DFT results

Pt₂Pd₂Cd in Immm, #71 by r2SCAN (remark: without LO-TO splitting) → highest optical phonon frequency at Γ 182 cm^-1
Nb4Ru4CN3 in Pmm2 by HSE06 → theoretical band gap 0.00 eV
wurtzite zinc oxide, copper-for-zinc substitution (Cu_Zn) by HSE06 (remark: at or just beyond a band edge in HSE06) → ε(0/−) − Ev 2.79 eV, Ec − ε(0/−) -0.26 eV; vs observed: ZnO (P63mc): defect level below the conduction band = 0.17 eV (for Cu, acceptor, approximate), defect level below the conduction band = 0.2 eV (for Cu, acceptor, 0/- transition, electrical measurements)
CaCu₃Ga₄ in P4/mmm, #123 by r2SCAN → imaginary part of the dielectric constant due to interband transitions at 0.5 eV 72, imaginary part of the dielectric constant due to interband transitions at 0.75 eV 53, imaginary part of the dielectric constant due to interband transitions at 1 eV 44, imaginary part of the dielectric constant due to interband transitions at 1.25 eV 27, imaginary part of the dielectric constant due to interband transitions at 1.5 eV 19, imaginary part of the dielectric constant due to interband transitions at 2 eV 16
Ag₂Ni₃F₈ in C2/m, #12, at 300 K by r2SCAN+U → lattice heat conductivity 1.9 W/mK, lattice thermal conductivity κl in the absence of isotopic disorder 1.9 W/mK, κL at 100 nm grain size 1.6 W/mK, phononic thermal diffusivity 0.72 mm²/s, heat capacity at constant volume (Cv) 2.65 MJ/(m³ K), heat-capacity-weighted anharmonic linewidth (% of frequency) 3.8
NbRu2Cu in Fm-3m by PET-MAD-S 1.6 (machine-learned potential) → lowest zone-center optical phonon frequency (negative if imaginary) 156.3 cm^-1
C6F8O4 in P-1 by HSE06+D3 → maximum distance from O to its first-shell neighbors 1.382 Å
Rb2PtAuO4 in Amm2 by r2SCAN shifted to the HSE06 gap → direct absorption onset at α = 10 μm⁻¹ 1.75 eV, ideal PCE at 0.5 μm absorber thickness (direct transitions only) 16.7 %
K₄BaSi₃O₉ in Ama2, #40 by r2SCAN → Raman shift Δν̃ of the most intense peak 964 cm^-1, percentage contribution of the strongest mode to the total integrated Raman intensity 32, differential Raman cross section per unit volume of the strongest line 27 ×10⁻⁹ per cm per sr, differential Raman cross section per unit volume summed over all lines 83 ×10⁻⁹ per cm per sr, mean optical dielectric constant 2.57
CsCaI₃ (cesium calcium iodide) in Cmcm, #63 by LAK → effective mass of electrons 0.63 m_e
monoclinic chromium(III) chloride by r2SCAN → heat of formation -1.53 eV per atom; vs observed: formation enthalpy = -560 kJ/mol (monoclinic)
Ta2HfW3 in Cmmm by PBEsol → room-temperature resistivity 14.0 μΩ-cm
Ca₂Rh₄Ga₃Ge in P-4m2, #115 by r2SCAN → bulk modulus K 117 GPa
Y2Ga6Al in P-3m1 by r2SCAN → rigidity modulus 33.8 GPa, Young's modulus of elasticity 89.2 GPa, Poisson's ratio ν 0.32, theoretical density 6.11 g/cm^3, bulk modulus (K) 81.1 GPa, universal elastic anisotropy (AU) 1.8
Ti₂TaNb₈ in C2/m, #12 by r2SCAN → density of states at the Fermi level 1.43 per eV per atom
GdFeO₄ in I4₁/amd, #141 by r2SCAN+U → volume 13.6 Å^3/atom